Simulation summary

Formula; Space group; System; Method; Remark; Result; measured
Ca2Zn2Bi3; P-1; neutral Ca(Zn) (site 2 of 2), 28-site supercell; DFT (r2SCAN); doubtful: the average over energy may be far from the value at the Fermi level itself, and can even change the other way; density of electronic states g(E) within roughly 0.4 eV on either side of the Fermi level 0.088 states/eV per atom; -
LuMg2Cr3S8; R-3m; -; r²SCAN shifted to the HSE06 gap; -; "refractive index for 589 nm light polarised normal to the c axis 2.71; real part of the refractive index for E ∥ c at 589 nm 2.63"; -
CaZn2WN4; Pmn2_1; -; DFT (r2SCAN); -; "largest longitudinal piezoelectric stress constant 0.84 C m⁻²; longitudinal piezoelectric d constant maximised over direction 6.9 pC/N; largest piezoelectric shear constant d 14.6 pC/N; hydrostatic charge coefficient dh (absolute value) 1.4 pC/N; max. longitudinal piezo voltage constant g 55.8 mV m/N; maximum thickness-mode electromechanical coupling coefficient k_t² 2.9 %"; -
Ni4IrCu; C2/m; Mössbauer hyperfine parameters of 193Ir; DFT (r2SCAN); -; Ir IS vs. Ir metal 0.97 mm/s; -
Y3SbP2; P-3m1; -; DFT (r2SCAN); -; "nearest-neighbour Y–P distance 2.85 angstrom; nearest-neighbour Y–Sb distance 3.07 angstrom"; -
TaFeRuZn; F-43m; -; DFT (r2SCAN); -; magnitude of the Fe spin magnetic moment with spin-orbit coupling 2.18 Bohr magnetons; -
Na2P2S6; P2_1/m; -; DFT (r2SCAN); -; "avg. on-site spring constant k of Na 24 N/m; avg. on-site spring constant k of P 381 N/m; avg. on-site spring constant k of S 155 N/m"; -
amorphous Al2O3 with a crystalline HfMoC2 overlayer, with 2 interfacial O atoms per nm²; -; -; DFT (r2SCAN); "a learned potential made the glass; this method failed its lab check"; effective work function 3.716 eV; -
LuRhO3; Pnma; -; hybrid DFT (HSE06); -; calculated band gap 2.76 eV; band gap = 2.2 eV (perovskite, approximate value)
KTlIn2TeSe3; P2_1; temperature: 600, bands: hse06, carriers: electrons, doping: 19; AMSET without the carriers' screening of phonons (r²SCAN's bands fitted to HSE06's, with spin-orbit coupling); -; "AMSET-predicted Seebeck coefficient α at 600 K for 10¹⁹ cm⁻³ electron doping -430 uV/K; maximum n-type power factor at 600 K (AMSET) 10.4 μW/(cm K²); (S²σ)_max along the best-performing axis (n-type, T = 600 K, AMSET) 16.7 μW/(cm K²); n-type power factor anisotropy at 600 K (AMSET, best-axis peak over worst-axis value at the same doping) 2.4; peak dimensionless figure of merit for electron carriers at 600 K with an assumed phonon thermal conductivity κph 0.47"; -
BaIrO2(010); Cmcm; outermost layer Ba, subsurface 2 O; DFT (r2SCAN); -; work function φ 1.94 eV; -
RuAl(110) on top of Sc-terminated aluminium diboride-type ScB2(11−21); -; -; r²SCAN+rVV10; -; "separation work 2.89 J m⁻²; interfacial work of adhesion (bounded above by 2γ of the metal) 2.89 J m⁻²; angle of contact 86 degrees; interfacial spacing d 1.91 angstrom"; -
Cs2KRh(CN)6; P2_1/c; hole-type charge carriers; HSE06+SOC; The holes are so heavy that they may hop rather than move in bands, which the calculation assumes; "thermoelectric power at 300 K and a carrier density of 1e+18 cm⁻³ 757 uV/K; thermoelectric power at 300 K and a carrier density of 1e+19 cm⁻³ 558 uV/K; thermoelectric power at 300 K and a carrier density of 1e+20 cm⁻³ 359 uV/K; thermoelectric power at 300 K and a carrier density of 1e+21 cm⁻³ 150 uV/K"; -
C8H10MnN12; P-1; -; r²SCAN+rVV10; -; "effective DOS Nv (T = 300 K) 2.8e+20 per cm³; energy separation to the next valence band of the same spin 0.14 eV; energy offset to the valence-band maximum of the other spin channel 1.21 eV"; -
TlBa2SbO6; Fm-3m; hole-type charge carriers; HSE06+SOC; -; "thermoelectric power at 600 K and a carrier density of 1e+18 cm⁻³ 800 uV/K; thermoelectric power at 600 K and a carrier density of 1e+19 cm⁻³ 602 uV/K; thermoelectric power at 600 K and a carrier density of 1e+20 cm⁻³ 405 uV/K; thermoelectric power at 600 K and a carrier density of 1e+21 cm⁻³ 220 uV/K"; -
C6H6Cl3N3O2; P2_1/c; -; r²SCAN+rVV10; -; "hull distance 223 meV atom⁻¹; E_coh 4.55 eV atom⁻¹; volumetric mass density 1.81 g/cc"; -
MgPb2As2; Cmc2_1; -; r²SCAN+rVV10; -; calculated band gap 0.24 eV; -
C9H12N2O4; P2_1; -; r²SCAN+rVV10; -; "m*_DOS (electrons) 7.7 mₑ; effective density of states in the conduction band at 300 K 5.3e+20 per cm³; energy offset of the second conduction band from the first 0.00 eV; mh 14 mₑ; density-of-states mass md* for holes 14 mₑ; effective DOS Nv (T = 300 K) 1.3e+21 per cm³"; -
GdNi3Al9; R32; -; DFT (r2SCAN); -; "max. atomic-sphere spin moment ms 7.12 Bohr magnetons; splitting between spin-up and spin-down bands averaged over the top 1 eV of filled states 0.011 eV; avg. spin splitting (CBM to CBM + 1 eV) 0.010 eV; maximum current spin polarization 0.0 %; E(best non-AM order) − E(best AM order) -0.1 meV per magnetic atom"; -
triclinic Ag2Mo2O7; -; substitutional erbium on the silver site, Wyckoff position 2i (0.23, 0.73, 0.54); hybrid DFT (HSE06); "further charges may be stable; 4f levels left out"; "ε(+1/+2) − Ev 2.12 eV; Ec − ε(+1/+2) 0.96 eV"; -
Ba2SiO2S2; P2_1/m; -; DFT (r2SCAN); -; "Pugh's ratio B/G 1.91; longitudinal sound velocity vL 4.20 km s⁻¹; transverse elastic wave velocity vt 2.33 km s⁻¹; Debye sound velocity vD 2.60 km s⁻¹; Debye temperature 276 K; minimum lattice thermal conductivity 0.63 W/mK"; -
Pd7AuGa2; I4/mmm; -; DFT (r2SCAN); -; density of states at the Fermi level with spin-orbit coupling 0.36 per eV per atom; -
Cs2RbBiCl6; P2_1/c; -; r²SCAN+rVV10; -; "mean atoms-in-molecules (AIM) charge on Cs 0.88 e; mean atoms-in-molecules (AIM) charge on Rb 0.86 e; mean atoms-in-molecules (AIM) charge on Bi 1.77 e; mean atoms-in-molecules (AIM) charge on Cl -0.73 e"; -
InV3O9; C2/c; -; hybrid DFT (HSE06); -; calculated minimum vertical gap between the valence and conduction bands 4.24 eV; -
Zn2GeSiAs4; I-4; -; DFT (r2SCAN); -; "largest linear electro-optic coefficient 3.80 pm/V; (n³r)_max 161 pm/V; maximum electro-optic figure of merit n³r/ε (ε along the field) 11.7 pm/V"; -
AlNbO4; I-4m2; ε_biax = -1% in the (001) plane; DFT (r2SCAN); -; "strain energy Es 2.722 meV atom⁻¹; avg. in-plane stress (+ = tension) -3.592 GPa"; -
LiCu3; Pm-3m; -; LAK; -; mean atomic volume 12.3 Å^3/atom; -
Os–In2AsP(110) interface; -; -; DFT (r2SCAN); -; specific interface energy γi 1.35 J m⁻²; -
Cs4KCd3F12; Im-3m; -; DFT (r2SCAN); -; "per-atom electron population of the occupied F(2p) states 5.8; DOS-weighted average of E − EF over occupied F 2p states -1.59 eV"; -
(ClF2)(BF4); P2_1/c; -; r²SCAN+rVV10; -; "Pugh's ratio B/G 1.94; longitudinal sound velocity vL 3.26 km s⁻¹; transverse elastic wave velocity vt 1.80 km s⁻¹; Debye sound velocity vD 2.01 km s⁻¹; Debye temperature 255 K; minimum lattice thermal conductivity 0.69 W/mK"; -
Al2Se2Te; I4_1md; -4.5% strain along the [100] axis, no transverse cell relaxation; hybrid DFT (HSE06); -; calculated minimum direct energy gap 3.163 eV; -
Pd3NiAu2; P4/mmm; FM ordering; WC; -; net magnetization 0.23 μB/atom; -